Compound, Symmetry, Case, Method, Result
Ca3AgGa3Si2, P-62m, -, r²SCAN, states at the Fermi level per eV per atom of its element (Ca 3d) 0.13; states at the Fermi level per eV per atom of its element (Ag 4d) 0.049; states at the Fermi level per eV per atom of its element (Ga 4s) 0.075; states at the Fermi level per eV per atom of its element (Ga 4p) 0.15; states at the Fermi level per eV per atom of its element (Si 3p) 0.15
Mg3BN3, P4/mmm, "Ag dopant on a Mg site (Ag_Mg) (4-fold site), 1 of 24 replaced", r²SCAN, substitution energy 3.66 eV
BaMn2O3, Immm, -, r2SCAN+U, formation energy -2.31 eV/atom
Hf3Ti2TaN6, R3m, -, r2SCAN with the coupling to phonons, Sommerfeld coefficient γ in r2SCAN 13.74 mJ/(mol K²)
Sr2Zn2Sn3, Cmcm, -, r²SCAN, field gradient Vzz (Zn) -2.85 ×10²¹ V/m²; field gradient's asymmetry (Zn) 0.51; quadrupole coupling size (Zn) 8.41 MHz; highest NQR line (Zn) 2.41 MHz
RuNi3Co2, P3m1, -, PET-OMat-S (machine-learned potential), formation energy 0.09 eV/atom
Cu3OF5, P-1, -, r²SCAN, nearest neighbours (Cu–O) 1.84 Å; nearest neighbours (Cu–F) 1.87 Å
In(NH3)F3, Aem2, -, r2SCAN+rVV10, energy above hull 0.0 meV/atom; cohesive energy 3.81 eV/atom; density 3.69 g/cm³